| Formula | Symmetry | Functional | Binding energy of chains [meV/Å] |
|---|---|---|---|
| C3 Cl1 Se1 | Pma2 | r2SCAN+D4 | 114 |
| demicheleite-(Br) (bismuth thiobromide) | Pnma | r2SCAN+rVV10 | 327 |